{"compound": "Sc2InY3N6", "space_group": "P-3m1", "method": "PET-OMAD-S+D3(BJ) (machine-learned potential)", "conventional cell volume [Å³]": 151.4, "number of atoms in the cell": 12}
{"compound": "AcGe2", "space_group": "I4_1/amd", "method": "r2SCAN", "conventional cell volume [Å³]": 314.6, "number of formula units Z": 4}
{"compound": "K2NiF4-type K2FeF4", "method": "r2SCAN+U", "conventional cell volume (Z = 2) [Å³]": 224.0, "volume per atom [Å³]": 16.00}
{"compound": "Pb4S3Te", "space_group": "C2/c", "method": "PET-OMat-S (machine-learned potential)", "conventional cell volume [Å³]": 930.9, "number of formula units Z": 4}
{"compound": "Ti2FeCoNi2GaAl", "space_group": "Pmm2", "method": "r2SCAN", "conventional cell volume (Z = 1) [Å³]": 99.83, "volume per atom [Å³]": 12.48}
{"compound": "orthorhombic perovskite potassium niobium oxide", "method": "r2SCAN+rVV10", "conventional cell volume (10 atoms) [Å³]": 128.6}
{"compound": "Sc2S2Se", "space_group": "Immm", "method": "SCAN+rVV10", "conventional cell volume [Å³]": 225.6, "number of formula units Z": 2, "volume per atom [Å³]": 22.56}
{"compound": "ScNbN2", "space_group": "P6_3/mmc", "method": "LDA", "conventional cell volume (Z = 2) [Å³]": 82.88}
{"compound": "Zn7HgSe7Te", "space_group": "P3m1", "method": "PET-OMat-S (machine-learned potential)", "conventional cell volume [Å³]": 403.4, "number of formula units Z": 1}
{"compound": "Ga2Al3Sb4As", "space_group": "Imm2", "method": "MACE-MPA-0 (machine-learned potential)", "conventional cell volume [Å³]": 567.3, "number of formula units Z": 2, "volume per atom [Å³]": 28.37}
{"compound": "NaCa3Dy2Ru6Si6", "space_group": "P4mm", "method": "r2SCAN", "conventional cell volume (Z = 1) [Å³]": 361.4, "volume per atom [Å³]": 20.08}
{"compound": "PbAlS2F", "space_group": "P4/mmm", "method": "LDA", "conventional cell volume (Z = 1) [Å³]": 83.74}
{"compound": "Li5MoO5", "space_group": "C2/m", "method": "r2SCAN+U", "conventional cell volume (22 atoms) [Å³]": 208.6}
{"compound": "ordered Ta0.5Nb0.5P", "space_group": "Pc", "method": "SevenNet-l3i5 (machine-learned potential)", "conventional cell volume (8 atoms) [Å³]": 128.3, "volume per atom [Å³]": 16.03}
{"compound": "In2Cu2BiSb", "space_group": "P-4m2", "method": "r2SCAN", "conventional cell volume (6 atoms) [Å³]": 137.7}
{"compound": "CaLaNO", "space_group": "R3m", "method": "PET-OMat-S (machine-learned potential)", "conventional cell volume (hexagonal axes) [Å³]": 201.5, "number of formula units Z": 3}